{"compound": "Cs₃CoCl₅", "space_group": "I4/mcm, tetragonal", "system": "(100) surface plane, terminated by Cs over 2 Cl, from the bulk band edges", "method": "r2SCAN+U+rVV10", "surface IP [eV]": 6.08}
{"compound": "BaNiGe", "space_group": "Pnma", "system": "(100) surface, ending in BaGe over Ni", "method": "r2SCAN", "specific surface energy [J/m^2]": 0.75}